{"formula": "scheelite-type lutetium orthovanadate", "case": "vanadium-on-lutetium antisite", "xc": "r²SCAN with HSE06 band edges", "remark": "further charges may be stable", "zero phonon line (electron capture at charge +1) [eV]": 2.15, "relaxation energy (electron capture at charge +1) [eV]": 0.69, "mean phonon energy (electron capture at charge +1) [meV]": 66, "lower bound on the Huang Rhys factor (electron capture at charge +1)": 10.5, "classical barrier to nonradiative capture (electron capture at charge +1) [eV]": 0.78, "emission peak if radiative (electron capture at charge +1) [eV]": 1.46}
{"formula": "tetragonal BaAgTeF", "sg": "P4/nmm", "case": "fluorine-on-tellurium antisite", "xc": "r²SCAN+rVV10 with HSE06 band edges", "remark": "further charges may be stable", "zero phonon line (electron capture at charge +1) [eV]": 1.67, "relaxation energy (electron capture at charge +1) [eV]": 1.06, "mean phonon energy (electron capture at charge +1) [meV]": 6, "lower bound on the Huang Rhys factor (electron capture at charge +1)": 164.9}
{"formula": "cubic Zn3BeTe4", "sg": "P-43m", "case": "tellurium-on-zinc antisite", "xc": "r²SCAN+rVV10 with HSE06 band edges", "zero phonon line (hole capture at charge -1) [eV]": 1.47, "relaxation energy (hole capture at charge -1) [eV]": 0.79, "mean phonon energy (hole capture at charge -1) [meV]": 12, "lower bound on the Huang Rhys factor (hole capture at charge -1)": 66.0, "classical barrier to nonradiative capture (hole capture at charge -1) [eV]": 0.15, "emission peak if radiative (hole capture at charge -1) [eV]": 0.68}
{"formula": "h-BN", "sg": "P63/mmc", "case": "B vacancy", "xc": "HSE06 hybrid DFT", "zero phonon line (electron capture at charge 0) [eV]": 3.93, "relaxation energy (electron capture at charge 0) [eV]": 0.44, "mean phonon energy (electron capture at charge 0) [meV]": 123, "lower bound on the Huang Rhys factor (electron capture at charge 0)": 3.6, "classical barrier to nonradiative capture (electron capture at charge 0) [eV]": 6.94, "emission peak if radiative (electron capture at charge 0) [eV]": 3.49}
{"formula": "monoclinic iodyl disulfate", "sg": "P2_1/c", "case": "oxygen interstitial", "xc": "r²SCAN+rVV10 with HSE06 band edges", "zero phonon line (electron capture at charge -1) [eV]": 2.18, "relaxation energy (electron capture at charge -1) [eV]": 1.67, "mean phonon energy (electron capture at charge -1) [meV]": 77, "classical barrier to nonradiative capture (electron capture at charge -1) [eV]": 0.04}
{"formula": "sulvanite-type copper vanadium telluride", "case": "fluorine substituting for tellurium", "xc": "r²SCAN+rVV10 with HSE06 band edges", "zero phonon line (electron capture at charge +1) [eV]": 0.74, "relaxation energy (electron capture at charge +1) [eV]": 0.06, "emission peak if radiative (electron capture at charge +1) [eV]": 0.67, "emission width at 300 K (electron capture at charge +1) [eV]": 0.13}
{"formula": "rhombohedral CsMgH3", "sg": "R-3m", "case": "hydrogen vacancy, Wyckoff position 18h (0.14, 0.86, 0.56)", "xc": "r²SCAN with HSE06 band edges", "remark": "further charges may be stable", "zero phonon line (hole capture at charge 0) [eV]": 2.87, "relaxation energy (hole capture at charge 0) [eV]": 0.86, "mean phonon energy (hole capture at charge 0) [meV]": 93, "lower bound on the Huang Rhys factor (hole capture at charge 0)": 9.3, "classical barrier to nonradiative capture (hole capture at charge 0) [eV]": 1.17, "emission peak if radiative (hole capture at charge 0) [eV]": 2.01}
{"formula": "normal spinel magnesium orthotitanate", "case": "chlorine substituting for oxygen", "xc": "r²SCAN with HSE06 band edges", "remark": "further charges may be stable", "zero phonon line (hole capture at charge 0) [eV]": 4.11, "relaxation energy (hole capture at charge 0) [eV]": 0.95, "mean phonon energy (hole capture at charge 0) [meV]": 76, "lower bound on the Huang Rhys factor (hole capture at charge 0)": 12.4, "classical barrier to nonradiative capture (hole capture at charge 0) [eV]": 2.62, "emission peak if radiative (hole capture at charge 0) [eV]": 3.16}